Fe4TaZr5 [P4/mmm] by r2SCAN => energy above the hull (EAH) 136 meV per atom, E_coh 5.49 eV atom⁻¹, electronic density of states at the Fermi level N(EF) 0.68 per eV per atom, bare linear specific-heat coefficient γb 15.9 mJ/(mol K²), volumetric mass density 8.37 g/cc, heat of formation with spin-orbit effects included 0.013 eV atom⁻¹
LaCo6Sn6 [P6/mmm] by r2SCAN => energy above the hull (EAH) 171 meV per atom, E_coh 3.99 eV atom⁻¹, electronic density of states at the Fermi level N(EF) 0.55 per eV per atom, bare linear specific-heat coefficient γb 16.9 mJ/(mol K²), volumetric mass density 8.86 g/cc, heat of formation with spin-orbit effects included -0.001 eV atom⁻¹
Pt3Ni6LaCa2 [R-3m] by r2SCAN => energy above the hull (EAH) 92 meV per atom, E_coh 4.89 eV atom⁻¹, electronic density of states at the Fermi level N(EF) 0.55 per eV per atom, bare linear specific-heat coefficient γb 15.7 mJ/(mol K²), volumetric mass density 9.95 g/cc, heat of formation with spin-orbit effects included -0.454 eV atom⁻¹
CuAgBr3 [C2/c] by r²SCAN+U+rVV10 => energy above the hull (EAH) 50 meV per atom, electronic density of states at the Fermi level N(EF) 0.97 per eV per atom, bare linear specific-heat coefficient γb 11.45 mJ/(mol K²), volumetric mass density 5.41 g/cc
ZnRh5Y2Ge2 [P4/mbm] by r2SCAN => energy above the hull (EAH) 40 meV per atom, E_coh 5.26 eV atom⁻¹, electronic density of states at the Fermi level N(EF) 0.18 per eV per atom, bare linear specific-heat coefficient γb 4.3 mJ/(mol K²), volumetric mass density 9.09 g/cc
ordered Ba0.8Sr0.2Ag [P4/mmm] by r2SCAN => energy above the hull (EAH) 45 meV per atom, E_coh 2.66 eV atom⁻¹, electronic density of states at the Fermi level N(EF) 0.89 per eV per atom, bare linear specific-heat coefficient γb 4.20 mJ/(mol K²), volumetric mass density 5.90 g/cc
Ba2Sr7 [P-3m1] by r2SCAN => energy above the hull (EAH) 0.0 meV per atom, E_coh 1.87 eV atom⁻¹, electronic density of states at the Fermi level N(EF) 0.60 per eV per atom, bare linear specific-heat coefficient γb 12.69 mJ/(mol K²), volumetric mass density 2.80 g/cc
SnCoZr [P-62m] by r2SCAN => energy above the hull (EAH) 20 meV per atom, E_coh 5.00 eV atom⁻¹, electronic density of states at the Fermi level N(EF) 0.22 per eV per atom, bare linear specific-heat coefficient γb 1.53 mJ/(mol K²), volumetric mass density 8.44 g/cc, heat of formation with spin-orbit effects included -0.443 eV atom⁻¹
Zn2Au6Pd [C2/m] by r2SCAN => energy above the hull (EAH) 21 meV per atom, E_coh 3.25 eV atom⁻¹, electronic density of states at the Fermi level N(EF) 0.26 per eV per atom, bare linear specific-heat coefficient γb 5.40 mJ/(mol K²), volumetric mass density 15.89 g/cc, heat of formation with spin-orbit effects included -0.188 eV atom⁻¹
Y2CH2 [P-3m1] by r2SCAN => energy above the hull (EAH) 0.0 meV per atom, E_coh 4.78 eV atom⁻¹, electronic density of states at the Fermi level N(EF) 0.06 per eV per atom, bare linear specific-heat coefficient γb 0.65 mJ/(mol K²), volumetric mass density 4.56 g/cc
Zn4Al3 [C2/m] by r2SCAN => energy above the hull (EAH) 82 meV per atom, E_coh 2.30 eV atom⁻¹, electronic density of states at the Fermi level N(EF) 0.30 per eV per atom, bare linear specific-heat coefficient γb 4.90 mJ/(mol K²), volumetric mass density 5.13 g/cc
TiRh4Zn2Ge [P4/mmm] by r2SCAN => energy above the hull (EAH) 0.0 meV per atom, E_coh 4.87 eV atom⁻¹, electronic density of states at the Fermi level N(EF) 0.26 per eV per atom, bare linear specific-heat coefficient γb 4.96 mJ/(mol K²), volumetric mass density 10.12 g/cc